Calculated properties

Q: What does r²SCAN give for SnInNi (Ima2, no. 46)?
A: The unit-cell volume (12 atoms) is 220.9 Å³ and the volume per atom is 18.40 Å³.

Q: What does r2SCAN0 give for rutile-type manganese(II) fluoride?
A: The unit-cell volume is 77.52 Å³ and the number of atoms in the cell is 6.

Q: What does AM05 give for CuCaSb (P6₃/mmc, no. 194)?
A: The unit-cell volume is 136.8 Å³ and the number of atoms in the cell is 6.

Task: estimate the MEAM (force field) result for CoTi (P4/mmm, no. 123).
Answer: unit-cell volume 24.93 Å³ and number of atoms in the cell 2

Q: What does PET-MAD-S 1.6 (machine-learned potential) give for lead(IV) sulfide (Pa3̄, no. 205)?
A: The unit-cell volume (12 atoms) is 331.3 Å³.

Task: estimate the PBEsol result for AlCuRu (Imma, no. 74).
Answer: unit-cell volume 165.7 Å³, number of atoms in the cell 12 and volume per atom 13.81 Å³

Task: estimate the HSE06 result for LiBeCO₃F (Cc, no. 9).
Answer: unit-cell volume (Z = 4) 329.0 Å³

Q: What does r2SCAN+D3(BJ) give for Sc₂SiGeSe₆ (R3, no. 146)?
A: The unit-cell volume (hexagonal axes) is 734.3 Å³ and the number of formula units Z is 3.